First-principles data

* monoclinic GeO₄Sn in Cc, No. 9: SevenNet-l3i5 (machine-learned potential) ΔH_f -1.5 eV/atom
* hexagonal Ga₃Hf₃Ti₂ in P6₃/mcm, No. 193: r2SCAN meta-GGA ΔH_f -0.6 eV/atom
* cubic MgPd₂ in Fd3̄m, No. 227: HSE06 hybrid DFT (remark: doubtful: it includes the strain energy of another functional's geometry) ΔH_f -0.5 eV/atom
* tetragonal Al₄Ni₅Sc in P4/mmm, No. 123: MACE-MPA-0 (machine-learned potential) ΔH_f -0.6 eV/atom